Calculated properties

When Ba3Pt2ZrO9 in P63/mmc is calculated with DFT (r2SCAN), the isochoric heat capacity CV at T = 50 K is 74 J/(mol K), the isochoric heat capacity CV at T = 100 K is 154 J/(mol K), the isochoric heat capacity CV at T = 200 K is 252 J/(mol K), the isochoric heat capacity CV at T = 298 K is 302 J/(mol K), the isochoric heat capacity CV at T = 600 K is 351 J/(mol K) and the isochoric heat capacity CV at T = 1000 K is 366 J/(mol K).

We ran DFT (r2SCAN) on Pt₂Mo₃N in P4₁32 and found that its distance to the convex hull is 3 meV atom⁻¹, its cohesive energy is 5.92 eV per atom, its electronic DOS g(EF) is 0.22 per eV per atom, its unrenormalised electronic heat capacity coefficient is 3.06 mJ/(mol K²), its density ρ is 14.29 g/cc and its E_form (SOC) is -0.407 eV per atom.

When Sn₄Co in Ccce is calculated with DFT (r2SCAN), the distance to the convex hull is 87 meV atom⁻¹, the cohesive energy is 3.47 eV per atom, the electronic DOS g(EF) is 0.38 per eV per atom, the unrenormalised electronic heat capacity coefficient is 4.50 mJ/(mol K²), the density ρ is 7.92 g/cc and the E_form (SOC) is 0.090 eV per atom.

We ran r2SCAN, harmonic on RuCa₂H₆ in Fm3̄m and found that its high-to-low edge ratio of the lowest-lying vibrational band gap at the r2SCAN level (1 if no gap opens) is 1.62, its r2SCAN ZPE is 144.8 meV atom⁻¹ and its S_vib(298 K, r2SCAN) is 108.0 J/(mol K).

We ran DFT (r2SCAN) on ZrCuSiAs-type ZnLaAsO and found that its vibrational entropy at 50 K is 14.0 J/(mol K), its vibrational entropy at 100 K is 44.0 J/(mol K), its vibrational entropy at 200 K is 94.0 J/(mol K), its vibrational entropy at 298 K is 128.8 J/(mol K), its vibrational entropy at 600 K is 195.2 J/(mol K) and its vibrational entropy at 1000 K is 245.2 J/(mol K).

When Sb₂Si₃O₉ in P6₃/m is calculated with r2SCAN+rVV10, the vibrational entropy at 50 K is 21 J/(mol K), the vibrational entropy at 100 K is 69 J/(mol K), the vibrational entropy at 200 K is 164 J/(mol K), the vibrational entropy at 298 K is 246 J/(mol K), the vibrational entropy at 600 K is 435 J/(mol K) and the vibrational entropy at 1000 K is 599 J/(mol K).

We ran DFT (r2SCAN) on AuPd₈Sb₂ in Cm and found that its distance to the convex hull is 53 meV atom⁻¹, its cohesive energy is 4.04 eV per atom, its electronic DOS g(EF) is 0.45 per eV per atom, its unrenormalised electronic heat capacity coefficient is 11.6 mJ/(mol K²), its density ρ is 11.61 g/cc and its E_form (SOC) is -0.281 eV per atom.

When RhLaGeO in P4/nmm is calculated with PBEsol+DMFT, the γ is 3.272 mJ/(mol K²).